Calculated properties

[r²SCAN] 1T-RhTe2 (P-3m1): a-axis resistivity at 300 K = 31 μΩ-cm, electrical resistivity along the c axis at 300 K = 62 μΩ-cm
[r²SCAN] HfZr₂B₆ (P6/mmm, #191): a-axis resistivity at 300 K = 4.9 μΩ-cm, electrical resistivity along the c axis at 300 K = 5.9 μΩ-cm
[r²SCAN] Zr2InC MAX phase (P63/mmc): a-axis resistivity at 300 K = 11 μΩ-cm, electrical resistivity along the c axis at 300 K = 63 μΩ-cm
[r²SCAN] CaCu₂Ge₂ (I4/mmm, #139): a-axis resistivity at 300 K = 12 μΩ-cm, electrical resistivity along the c axis at 300 K = 7.3 μΩ-cm